Simulation summary

Mo₆SnGe [P4/mmm] was studied in PET-MAD-S 1.6 (machine-learned potential), where its unit cell volume equals 127.4 Å³ and its number of atoms in the cell equals 8.
Within SevenNet-l3i5 (machine-learned potential), Al₂CN₂O₂ [P6₃/mmc] is found to have a cell volume of 141.6 Å³, a number of atoms in the cell of 14 and a volume per atom of 10.12 Å³.
Mg₂Rh₂Si [P4/mbm] was studied in PBEsol, where its cell volume (Z = 2) equals 158.1 Å³.
C₆H₁₄N₈NiO₂ [P2₁/c] was studied in rVV10, where its unit cell volume (Z = 2) equals 541.6 Å³.
Sc3SbSe2Te4 [Pm] was studied in MACE-MPA-0+D3(BJ) (machine-learned potential), where its cell volume V equals 273.5 Å³, its number of formula units Z equals 1 and its volume per atom equals 27.35 Å³.
Within Stillinger-Weber (force field), Cd4HgSe5 [Imm2] is found to have a unit cell volume (20 atoms) of 555.5 Å³ and a volume per atom of 27.77 Å³.
CoNiPt [Cmcm] was studied in r²SCAN, where its unit cell volume (Z = 4) equals 149.8 Å³.
Within r²SCAN+rVV10, Sr4Al2Ge2S3 [P-3m1] is found to have a unit cell volume of 277.4 Å³ and a number of atoms in the cell of 11.
InAlP2 [I-42d] was studied in vdW-DF3-opt2, where its unit cell volume (16 atoms) equals 368.0 Å³.
HfPdGe₂ [P4/mmm] was studied in SevenNet-0 (machine-learned potential), where its unit cell volume (Z = 1) equals 67.45 Å³ and its volume per atom equals 16.86 Å³.
GaAlNAs [P3m1] was studied in MACE-MPA-0 (machine-learned potential), where its volume of the unit cell equals 66.60 Å³, its number of formula units Z equals 1 and its volume per atom equals 16.65 Å³.
Rb₄FeBi₂ [P6₃/mmc] was studied in PBE, where its unit-cell volume equals 655.8 Å³, its number of atoms in the cell equals 14 and its volume per atom equals 46.84 Å³.
zinc hexafluorogermanate [P-31c] was studied in OFR2, where its unit cell volume equals 181.7 Å³ and its number of formula units Z equals 2.
Within r²SCAN+SOC, ScTiSnN [P-3m1] is found to have a unit cell volume of 125.2 Å³ and a number of formula units Z of 2.
Within r²SCAN, ZnAl₂Zr₇N₁₁ [Cm] is found to have a volume of the conventional unit cell of 1542 Å³ and a number of formula units Z of 6.
Within r²SCAN, FeCo₂Pd₃ [P4/mmm] is found to have a volume of the unit cell of 79.14 Å³, a number of atoms in the cell of 6 and a volume per atom of 13.19 Å³.
Within rVV10, Po₃TeSe₈ [P2/m] is found to have a cell volume V of 358.4 Å³ and a number of atoms in the cell of 12.
Au₃Ag₂In [P-6m2] was studied in BEEF-vdW, where its unit cell volume (6 atoms) equals 117.8 Å³ and its volume per atom equals 19.64 Å³.
Within r²SCAN, Y₂HgGe₂ [P4/mbm] is found to have a cell volume of 224.5 Å³, a number of formula units Z of 2 and a volume per atom of 22.45 Å³.
Within r²SCAN, BaLuTe₂ [P4/mmm] is found to have a unit cell volume (Z = 1) of 140.1 Å³ and a volume per atom of 35.03 Å³.
Within PBE, MoW₂S₉ [Cmmm] is found to have a cell volume V (Z = 2) of 673.0 Å³.
Within r²SCAN+SOC, Tl2CuSbS4 [I-42m] is found to have a volume of the unit cell of 442.0 Å³ and a number of formula units Z of 2.
Within r²SCAN, NbTi5C2N2 [C2] is found to have a unit cell volume of 235.3 Å³ and a number of formula units Z of 2.
magnesium sulfide [P6₃mc] was studied in PBEsol+D3, where its volume of the conventional unit cell equals 270.5 Å³ and its number of formula units Z equals 6.
GaTiF₇ [Imma] was studied in r²SCAN, where its cell volume (Z = 4) equals 502.6 Å³ and its volume per atom equals 13.96 Å³.
KCu₆O₈ [P4₂/nmc] was studied in r²SCAN, where its unit cell volume (30 atoms) equals 540.6 Å³ and its volume per atom equals 18.02 Å³.
tetrataenite (FeNi) was studied in PBEsol, where its volume of the conventional unit cell (2 atoms) equals 21.57 Å³.
Within r²SCAN, MoCrIr6 [P-6m2] is found to have a unit-cell volume (Z = 1) of 112.7 Å³.
TiMo [Pm-3m] was studied in PBEsol, where its cell volume equals 30.52 Å³ and its number of formula units Z equals 1.
Within PBE+D3(BJ), AlTaO4 [P-6m2] is found to have a unit-cell volume of 135.3 Å³ and a number of formula units Z of 2.
Within r²SCAN, Ca₃Ga₂P₄ [Pnnm] is found to have a unit-cell volume (18 atoms) of 397.1 Å³.
CdInGaSe₄ [P222] was studied in MACE-MPA-0 (machine-learned potential), where its conventional cell volume (Z = 1) equals 203.6 Å³.